First-principles data

r2SCAN shifted to the HSE06 gap gives SrCaHf2O6 (Imm2) a static index of refraction (electronic only) of 1.96, an optical permittivity ε_opt of 3.82, a refractive index at 589 nm of 1.99, a birefringence in the long-wavelength limit of 0.015, an optical anisotropy Δn (589 nm) of 0.015 and a νd of 44.

r2SCAN shifted to the HSE06 gap predicts that InHfF5 (P21/c) has a static index of refraction (electronic only) of 1.80, an optical permittivity ε_opt of 3.23, a refractive index at 589 nm of 1.85, a birefringence in the long-wavelength limit of 0.062, an optical anisotropy Δn (589 nm) of 0.099 and a νd of 19.

r2SCAN+rVV10 shifted to the HSE06 gap gives Rb2TiI4F2 (C2/m) a static index of refraction (electronic only) of 2.05, an optical permittivity ε_opt of 4.19, a refractive index at 589 nm of 2.74, a birefringence in the long-wavelength limit of 0.411, an optical anisotropy Δn (589 nm) of 1.591 and a direct absorption onset at α = 1 μm⁻¹ of 2.05 eV.

r2SCAN shifted to the HSE06 gap gives Li3TlZn4F12 (Im-3) a static index of refraction (electronic only) of 1.60, an optical permittivity ε_opt of 2.56, a refractive index at 589 nm of 1.62, a νd of 49, a direct absorption onset at α = 1 μm⁻¹ of 6.09 eV and a calculated onset–gap separation (E_onset − E_gap) of 0.35 eV.

r2SCAN+U shifted to the HSE06 gap predicts that Li4GaCr3O8 (P2/m) has a static index of refraction (electronic only) of 1.96, an optical permittivity ε_opt of 3.85, a refractive index at 589 nm of 2.00, a birefringence in the long-wavelength limit of 0.121, an optical anisotropy Δn (589 nm) of 0.132 and a νd of 40.

r2SCAN+rVV10 shifted to the HSE06 gap predicts that TlHCl4 (C2/c) has a static index of refraction (electronic only) of 1.83, an optical permittivity ε_opt of 3.35, a refractive index at 589 nm of 1.89, a birefringence in the long-wavelength limit of 0.157, an optical anisotropy Δn (589 nm) of 0.173 and a νd of 17.

r2SCAN+U shifted to the HSE06 gap predicts that MgFe2Mo2O8Cl2 (C2/m) has a static index of refraction (electronic only) of 1.95, an optical permittivity ε_opt of 3.80, a refractive index at 589 nm of 2.02, a birefringence in the long-wavelength limit of 0.074, an optical anisotropy Δn (589 nm) of 0.098 and a νd of 15.

r2SCAN+rVV10 shifted to the HSE06 gap gives CsSmS2 (P63/mmc) a static index of refraction (electronic only) of 2.18, an optical permittivity ε_opt of 4.76, a refractive index at 589 nm of 2.28, a birefringence in the long-wavelength limit of 0.064, an optical anisotropy Δn (589 nm) of 0.080 and a νd of 15.